First-principles data

Calculations on AgCu2Sn4 in R-3m with PBEsol yield a cell volume (hexagonal axes) of 438.7 Å³ and a number of atoms in the cell of 21.

With PET-OMAD-S (machine-learned potential), we obtain for MoHfLi2O6 in C2, no. 5 a unit cell volume of 241.0 Å³, a number of atoms in the cell of 20 and a volume per atom of 12.05 Å³.

Calculations on wurtzite GaN in P63mc with Tersoff (force field) yield a unit cell volume (Z = 2) of 45.52 Å³.

Calculations on Hg4Te3Se in P-43m with LDA yield a volume of the unit cell of 259.5 Å³ and a number of atoms in the cell of 8.

With PBEsol, we obtain for BaAu2 in P6/mmm a unit cell volume (3 atoms) of 82.53 Å³.

With r2SCAN, we obtain for γ'-MoC a unit-cell volume of 81.92 Å³ and a number of atoms in the cell of 8.

With r2SCAN, we obtain for Ba3Sb2O6 in P-1, no. 2 a cell volume V (Z = 3) of 671.9 Å³.

Calculations on TeO3 in Fddd, no. 70 with r2SCAN yield a cell volume (Z = 16) of 897.9 Å³ and a volume per atom of 14.03 Å³.